DFT results

Task: estimate the r²SCAN result for CaCoNiP2 (space group I-4m2) (remark: metallic, and in good metals electrons carry most of the heat).
Answer: bulk over shear modulus 1.27, longitudinal sound speed 6.94 km/s, transverse sound speed 4.31 km/s, mean sound speed 4.75 km/s, Debye temperature 586 K and minimum lattice thermal conductivity 1.5 W/(m K)

Q: What does r²SCAN give for LaNi₄Cu (space group Cmmm, #65)?
A: The site moments (La) is -0.03 μB.